First-principles data

CuZnMnSnSe<sub>4</sub> (I-4, #82), at 300 K | r2SCAN+rVV10 | frequency below which heat is carried in 100 nm grains (50%): 49 cm-1 | frequency below which heat is carried in 100 nm grains (90%): 119 cm-1
CaO<sub>2</sub> (C2/c, #15), at 300 K | r²SCAN | frequency below which heat is carried in 100 nm grains (50%): 150 cm-1 | frequency below which heat is carried in 100 nm grains (90%): 272 cm-1
FeS2O6 (P-1), at 300 K | r2SCAN+U | frequency below which heat is carried in 100 nm grains (50%): 51 cm-1 | frequency below which heat is carried in 100 nm grains (90%): 150 cm-1
ZnNiPtO<sub>4</sub> (Imma, #74), at 300 K | r2SCAN+U | frequency below which heat is carried in 100 nm grains (50%): 89 cm-1 | frequency below which heat is carried in 100 nm grains (90%): 213 cm-1
SrSi(BO<sub>3</sub>)<sub>2</sub> (R-3, #148), at 600 K | r²SCAN | frequency below which heat is carried in 100 nm grains (50%): 146 cm-1 | frequency below which heat is carried in 100 nm grains (90%): 524 cm-1
Mg<sub>2</sub>Al<sub>2</sub>Se<sub>3</sub>S<sub>2</sub> (P-3m1, #164), at 300 K | r2SCAN+rVV10 | frequency below which heat is carried in 100 nm grains (50%): 89 cm-1 | frequency below which heat is carried in 100 nm grains (90%): 139 cm-1
Ba(IO3)2 (C2/c), at 300 K | r²SCAN | frequency below which heat is carried in 100 nm grains (50%): 41 cm-1 | frequency below which heat is carried in 100 nm grains (90%): 193 cm-1
Ba<sub>3</sub>LaInS<sub>6</sub> (R-3c, #167), at 300 K | r2SCAN+rVV10 | frequency below which heat is carried in 100 nm grains (50%): 47 cm-1 | frequency below which heat is carried in 100 nm grains (90%): 144 cm-1
ZnScRhO<sub>4</sub> (Imma, #74), at 300 K | r²SCAN | frequency below which heat is carried in 100 nm grains (50%): 100 cm-1 | frequency below which heat is carried in 100 nm grains (90%): 270 cm-1
Gd<sub>2</sub>SnI<sub>2</sub> (P-3m1, #164), at 300 K | r2SCAN+rVV10 | frequency below which heat is carried in 100 nm grains (50%): 45 cm-1 | frequency below which heat is carried in 100 nm grains (90%): 109 cm-1
Mg<sub>3</sub>MoN<sub>4</sub> (Pmn2<sub>1</sub>, #31), at 300 K | r²SCAN | frequency below which heat is carried in 100 nm grains (50%): 131 cm-1 | frequency below which heat is carried in 100 nm grains (90%): 278 cm-1
Cu<sub>2</sub>ZnSiTe<sub>2</sub>S<sub>2</sub> (Fmm2, #42), at 300 K | r²SCAN | frequency below which heat is carried in 100 nm grains (50%): 45 cm-1 | frequency below which heat is carried in 100 nm grains (90%): 79 cm-1
GeS (P3m1, #156), at 600 K | r2SCAN+rVV10 | frequency below which heat is carried in 100 nm grains (50%): 71 cm-1 | frequency below which heat is carried in 100 nm grains (90%): 113 cm-1
Sr<sub>2</sub>SmSbO<sub>6</sub> (P2<sub>1</sub>/c, #14), at 300 K | r²SCAN | frequency below which heat is carried in 100 nm grains (50%): 68 cm-1 | frequency below which heat is carried in 100 nm grains (90%): 218 cm-1
In<sub>2</sub>WO<sub>6</sub> (P4<sub>2</sub>/mnm, #136), at 300 K | r²SCAN | frequency below which heat is carried in 100 nm grains (50%): 93 cm-1 | frequency below which heat is carried in 100 nm grains (90%): 201 cm-1
ZnCoP<sub>2</sub>O<sub>7</sub> (P2<sub>1</sub>/c, #14), at 300 K | r2SCAN+U | frequency below which heat is carried in 100 nm grains (50%): 69 cm-1 | frequency below which heat is carried in 100 nm grains (90%): 199 cm-1